DFT results

crystal	symmetry	method	magnetic moment per atom [Bohr magnetons per atom]
K3NpO2F5	I41/amd	r2SCAN	0.09
AuInS2	R-3m	HSE06	0.00